{"compound": "GaAlP2", "space_group": "P-4m2", "system": "+2.4% biaxial strain in the (110) plane", "method": "DFT (PBEsol)", "remark": "doubtful", "strain component in the direction normal to (110) [%]": -2.384}